DFT results

Within r2SCAN, Ga₂CO (#166) is found to have a volume of the conventional unit cell (hexagonal axes, 24 atoms) of 263.7 Å³.
CuGaSTe (I212121) was studied in vdW-DF3-opt2, where its volume of the conventional unit cell (16 atoms) equals 365.6 Å³.